DFT results

BIr₂La₂Si₂ (C2/m) | r2SCAN | cell volume per atom 19.6 Å3/atom
Se₅Tl₂U₂ (Cmce) | HSE06 | theoretical bandgap energy 1.05 eV